With PBEsol + spin-orbit coupling, we obtain for Cu3Au-type ScIr₃ a superconducting energy gap of 0.73 meV, a spread in the pairing gap Δ of 33 %, a London penetration depth λ_L of 45 nm, a SC coherence length (ξ) of 66 nm, an electronic heat capacity coefficient renormalised by electron-phonon coupling of 19 mJ/(K² mol of formula units) and a D(E_F) including both spins of 1.19 per eV per atom.
With PBEsol + spin-orbit coupling, we obtain for SrPtSi₃ in I4mm a superconducting energy gap of 0.087 meV, a London penetration depth λ_L of 53 nm, a SC coherence length (ξ) of 1100 nm, an electronic heat capacity coefficient renormalised by electron-phonon coupling of 5.1 mJ/(K² mol of formula units), a D(E_F) including both spins of 0.30 per eV per atom and a plasma energy ħω_p of 4.5 eV.